Calculated properties

Q: What does HSE06+BSE give for Pb₃Nb₂O₈ in R-3m, #166?
A: The ground-state direct-exciton binding energy is 0.442 eV and the 589 nm refractive index with excitonic contributions included is 2.446.

Q: What does HSE06+BSE give for cubic perovskite cesium magnesium chloride in Pm-3m, #221?
A: The ground-state direct-exciton binding energy is 0.549 eV, the first bright exciton energy E_X is 5.168 eV and the 589 nm refractive index with excitonic contributions included is 1.855.

Q: What does HSE06+BSE give for GeIF₃ in Cmc2₁, #36 (external pressure of 3 GPa)?
A: The ground-state direct-exciton binding energy is 1.353 eV and the 589 nm refractive index with excitonic contributions included is 1.867.

Task: estimate the HSE06+BSE result for neon (Ne) in Im-3m, #229 (biaxially strained by +1% in the (001) plane).
Answer: ground-state direct-exciton binding energy 3.937 eV, first bright exciton energy E_X 10.75 eV and 589 nm refractive index with excitonic contributions included 1.164
Experiment gives unstrained Ne (solid) an exciton binding energy of 4.22 eV (n=1 bulk exciton, J=3/2, gap minus n=1 energy).